Simulation summary

PBEsol predicts that rhombohedral Cd2Ge2N3Cl3 in R3, rhombohedral has a unit cell volume (hexagonal axes, Z = 3) of 494.9 Å³ and a volume per atom of 16.50 Å³.
HSE06 gives TiMo2RuN4 in P-3m1 a unit cell volume of 77.36 Å³ and a number of formula units Z of 1.
HSE06 gives orthorhombic LuNiC2 in Amm2, orthorhombic a unit cell volume of 91.76 Å³ and a number of atoms in the cell of 8.
optB88-vdW predicts that olivine lithium nickel phosphate has a unit cell volume of 276.9 Å³ and a number of atoms in the cell of 28.
PBEsol gives trigonal AuCuSn2 in P-3m1, trigonal a unit cell volume (Z = 1) of 81.23 Å³.
r2SCAN gives γ-MoC in P-6m2 a unit cell volume of 20.68 Å³ and a number of atoms in the cell of 2.
HISS predicts that monoclinic Ta2Se3 in P21/m, monoclinic has a unit cell volume of 199.3 Å³ and a number of formula units Z of 2.
r2SCAN+rVV10 predicts that orthorhombic BiTaO4 (bismuth orthotantalate) in Pbcn, orthorhombic has a unit cell volume (24 atoms) of 337.7 Å³.
r2SCAN gives orthorhombic LuFe6Co4Si2 in Immm, orthorhombic a unit cell volume (26 atoms) of 325.3 Å³.
r2SCAN+U gives TlBa2PuF8 in I-4m2 a unit cell volume (24 atoms) of 450.7 Å³ and a volume per atom of 18.78 Å³.
PBEsol predicts that tetragonal TiAgAl5 in P4/mmm, tetragonal has a unit cell volume (7 atoms) of 117.7 Å³.
r2SCAN gives rhombohedral TbAl3 (terbium trialuminide) in R-3m, rhombohedral a unit cell volume (hexagonal axes, Z = 9) of 698.8 Å³.
PET-OMat-S (machine-learned potential) predicts that Si4GeSn3 in P2 has a unit cell volume (8 atoms) of 209.5 Å³.
r2SCAN+rVV10 predicts that cubic TiTaNbMo in F-43m, cubic has a unit cell volume (16 atoms) of 268.3 Å³ and a volume per atom of 16.77 Å³.
r2SCAN gives orthorhombic Al2RhO5 in Pnnm, orthorhombic a unit cell volume (32 atoms) of 378.2 Å³ and a volume per atom of 11.82 Å³.
HSE06 predicts that Ta2Mn in I4/mmm has a unit cell volume of 93.27 Å³ and a number of atoms in the cell of 6.
PBE gives trigonal MoNiP8 in P-31c, trigonal a unit cell volume of 297.2 Å³, a number of formula units Z of 2 and a volume per atom of 14.86 Å³.
HSE06+D3(BJ) gives tetragonal TaS2 (tantalum disulphide) in P42/mnm, tetragonal a unit cell volume of 116.1 Å³, a number of atoms in the cell of 6 and a volume per atom of 19.35 Å³.
r2SCAN predicts that trigonal Ga4NP3 in P3m1, trigonal has a unit cell volume (8 atoms) of 143.7 Å³.
LDA gives B2 NiMn in Pm-3m a unit cell volume of 22.61 Å³, a number of formula units Z of 1 and a volume per atom of 11.30 Å³.
LDA predicts that CaBi2HfO6 in P-6m2 has a unit cell volume of 149.9 Å³ and a number of atoms in the cell of 10.
HSE06 gives tetragonal ZnAlBSe4 in I-4, tetragonal a unit cell volume of 308.6 Å³ and a number of formula units Z of 2.
r2SCAN gives rhombohedral Na3In3SnO8 in R-3m, rhombohedral a unit cell volume (hexagonal axes, Z = 3) of 593.5 Å³.
r2SCAN gives LaFe2Si in R-3m a unit cell volume (hexagonal axes, 12 atoms) of 225.6 Å³.